HSE06+SOC run on AgZn3GaS5 (P1), electrons finished: highest power factor over relaxation time (300 K) = 1.8 ×10¹⁰ W/(m K² s), highest power factor over relaxation time (600 K) = 5.0 ×10¹⁰ W/(m K² s), highest power factor over relaxation time (900 K) = 8.8 ×10¹⁰ W/(m K² s)
rev-vdW-DF2 run on tetragonal Sr2NiO2Br2 (I4/mmm), spins alternating (110) planes finished: calculated band gap = 0.00 eV
DFT-r2SCAN run on monoclinic Ba2CaCuGa2F14 (C2/c) finished: effective density of valence states at 300 K = 1.4e+21 per cm³, distance to the next valence band of its spin = 0.00 eV, distance to the valence top of the other spin = 0.79 eV
r²SCAN+SOC run on rhombohedral ordered Sn0.1875Si0.3125Ge0.5 (R3m), P incorporated on the Ge sublattice (site 4 of 8), 4.17% P finished: density of states within about 0.4 eV of the Fermi level = 0.138 states/eV per atom
r²SCAN+U run on tetragonal Cd2NiF6 (P4_2/mnm) finished: distance to the next valence band of its spin = 0.03 eV
r²SCAN+rVV10 run on orthorhombic BaCu2AlSe4 (I222) finished: states at the Fermi level = 0.48 per eV per atom
DFT-r2SCAN run on perovskite-type TbRh3B finished: interband ε2 (0.5 eV) = 18, interband ε2 (0.75 eV) = 13, interband ε2 (1 eV) = 11, interband ε2 (1.25 eV) = 17, interband ε2 (1.5 eV) = 16, interband ε2 (2 eV) = 27
DFT-r2SCAN run on orthorhombic Zr3AuS (Cmcm) finished: bulk modulus = 134 GPa
DFT-r2SCAN run on B2 RuAl (Pm-3m) finished: density = 8.03 g/cm³, energy above competing phases = -74 meV/atom, cohesive energy = 5.66 eV/atom, states at Fermi level = 0.77 per eV per atom; vs experimental value: density 7.87 g/cm³ (CsCl type (B2), theoretical density)
HSE06+BSE run on monoclinic GeSe2O6 (P2_1/c), -0.5% biaxial strain in the (100) plane finished: binding energy of the lowest direct exciton = 0.816 eV, energy of the lowest bright exciton = 5.099 eV, refractive index at 589 nm with excitons = 1.968
DFT-HSE06 run on perovskite CeLuO3 finished: sizes of the largest moments within atomic spheres (Ce) = 0.93 μB
DFT-r2SCAN run on La3CuSiS7 (P63) finished: mean electron mass = 1.10 m_e
DFT-HSE06 run on PdPtAgGa (I4/mmm) finished: energy of formation = -0.57 eV/atom
DFT-r2SCAN run on rhombohedral Sc4MgRuGa2 (R-3m) finished: plasma frequency = 3.26 eV, rms Fermi velocity = 4.08 ×10⁵ m/s, resistivity times mean free path = 20.0 ×10⁻¹⁶ Ω m², lowest plasma frequency = 3.26 eV, highest plasma frequency = 3.27 eV, resistivity times mean free path along best axis = 18.3 ×10⁻¹⁶ Ω m²
r²SCAN+rVV10 with HSE06 band edges run on monolayer TiS3 supported on VN (100) (remark: the sheet didn't stay whole; this method failed a lab check: a barrier's change between two contacts, against spectra) finished: electron barrier = 0.0890 eV, hole barrier = 1.03 eV
DFT-r2SCAN run on cubic NiAlCr4S8 (F-43m) finished: rms displacement along one axis at 0 K (Ni) = 0.045 Å, rms displacement along one axis at 0 K (Al) = 0.049 Å, rms displacement along one axis at 0 K (Cr) = 0.041 Å, rms displacement along one axis at 0 K (S) = 0.047 Å